Calculations on ZrP2S6 [P42/m] with r2SCAN+SOC yield a ratio of a-axis electrical conductivity to relaxation time at 900 K without doping of 4.5e-05 ×10¹⁸ per Ω m s and a relaxation-time-normalized electrical conductivity of the undoped crystal parallel to the c axis at 900 K of 9.1e-05 ×10¹⁸ per Ω m s.